When orthorhombic Cu2SiS3 (space group Imm2) is calculated with DFT-LDA, the conventional cell volume is 200.2 Å³ and the number of atoms in the cell is 12.